Q: What does r2SCAN give for V3Si4Ge2 (C2)?
A: The cell volume V (Z = 2) is 236.3 Å³.

Task: estimate the r2SCAN result for the potassium cerium fluoride K3CeF8 (Pm-3m).
Answer: cell volume V 210.0 Å³, number of formula units Z 1 and volume per atom 17.50 Å³

Task: estimate the r2SCAN+rVV10 result for Zr2I3Br (P21/m).
Answer: cell volume V 368.9 Å³ and number of formula units Z 2

Q: What does r2SCAN+rVV10 give for K2Sn2Se5 (C2/c)?
A: The cell volume V is 1067 Å³, the number of atoms in the cell is 36 and the volume per atom is 29.63 Å³.